DFT results

[DFT-r2SCAN] monoclinic Mn3Ga2Al2 in #12: ΔHf = -0.23 eV/atom
[DFT-PBEsol] orthorhombic ordered Zr0.75Ti0.25Se2 in #44: ΔHf = -1.13 eV/atom
[DFT-r2SCAN] CaPdPtGe2 in I-4m2, (100) surface, 4.3 Å film: density of electronic states g(E) within roughly 0.2 eV on either side of the Fermi level = 0.625 states/eV per atom
[r²SCAN+rVV10] orthorhombic La4SbSe2S in #74: ε″ (interband, 0.5 eV) = 37, ε″ (interband, 0.75 eV) = 12, ε″ (interband, 1 eV) = 6.1, ε″ (interband, 1.25 eV) = 3.2, ε″ (interband, 1.5 eV) = 2.5, ε″ (interband, 2 eV) = 2.8
[r²SCAN+rVV10] Na2YAcS4 in P2/m: energy above hull (E_hull) = 32 meV/atom, cohesive energy Ec = 4.95 eV/atom, mass density = 4.12 g/cc, SOC-corrected formation energy = -2.102 eV/atom
[DFT-r2SCAN] orthorhombic Ti3Cu4Sn4 in #71: resistivity × MFP, worst axis = 41.8 ×10⁻¹⁶ Ω m², spin polarisation of the current = -56 %
[r²SCAN+rVV10] monoclinic C10H13NO in #4: ⟨V_Bader⟩(C) = 10.1 Å³, ⟨V_Bader⟩(H) = 6.5 Å³, ⟨V_Bader⟩(O) = 16.6 Å³, ⟨V_Bader⟩(N) = 13.1 Å³
[DFT-r2SCAN] tetragonal TiSnO4 in #109: energy above hull (E_hull) = 49 meV/atom, cohesive energy Ec = 5.77 eV/atom, mass density = 5.66 g/cc, SOC-corrected formation energy = -2.545 eV/atom
[DFT-r2SCAN] rhombohedral Y2PSe in #166: volume = 23.4 Å^3/atom
[DFT-r2SCAN] LaNiNb2N4 in Cmcm: ⟨V_Bader⟩(La) = 16.7 Å³, ⟨V_Bader⟩(Ni) = 9.3 Å³, ⟨V_Bader⟩(Nb) = 10.8 Å³, ⟨V_Bader⟩(N) = 11.6 Å³
[DFT-r2SCAN] orthorhombic Rb4K3Au3O2 in #71: computed smallest same-k valence-to-conduction gap with SOC = 0.63 eV
[r²SCAN shifted to the HSE06 gap] orthorhombic LaAs3O9 in #63: n (E ∥ a, λ = 589 nm) = 2.00, refractive index n along [010] at λ = 589 nm = 2.05, c-axis refractive index at 589 nm = 2.06